First-principles data

According to r2SCAN+rVV10, a Ru(0001)/CuGaS2(103) stack (remark: this method failed a lab check: work of separation) has a work of separation of 2.56 J/m².
According to r2SCAN+rVV10, a V3Si(110)/cubic CdS(110) stack (remark: this method failed a lab check: work of separation) has a work of separation of 2.67 J/m².
At the r2SCAN+rVV10 level, a Sm2O2Se(01-11)/trigonal Si3N4(10-10) stack shows a work of separation of 1.38 J/m², a shortest distance across of 1.65 Å and an interface dipole of -1.22 eV.
According to r2SCAN+rVV10, a LuPO4(100)/InN(10-10) stack has a work of separation of 0.813 J/m², a shortest distance across of 2.31 Å and an interface dipole of 0.176 eV.